{"formula": "monoclinic SnSiO4", "sg": "#14", "xc": "PBEsol+U", "volume of the unit cell [Å³]": 119.8, "number of formula units Z": 2}